Computed values

According to r²SCAN+rVV10, a-In$_2$O$_3$-Ga$_2$O$_3$ (molar ratio 61:39) (remark: a learned potential made the glass) has an average Born effective charge of Ga of 2.98 e, an average Born effective charge of In of 3.26 e and an average Born effective charge of O of -2.10 e.

At the r²SCAN+rVV10 level, a-(HfO$_2$)$_{0.525}$(SiO$_2$)$_{0.383}$(Al$_2$O$_3$)$_{0.093}$ (remark: a learned potential made the glass) shows an average Born effective charge of Al of 2.94 e, an average Born effective charge of Hf of 4.67 e, an average Born effective charge of O of -2.05 e and an average Born effective charge of Si of 3.45 e.

According to r²SCAN+rVV10, amorphous Si38Se62 (remark: a learned potential made the glass) has an average Born effective charge of Se of -1.17 e and an average Born effective charge of Si of 1.91 e.

According to r²SCAN+rVV10, a-Ge$_{11}$As$_{11}$Se$_{78}$ (at.%) (remark: a learned potential made the glass) has an average Born effective charge of As of 1.64 e, an average Born effective charge of Ge of 2.39 e and an average Born effective charge of Se of -0.57 e.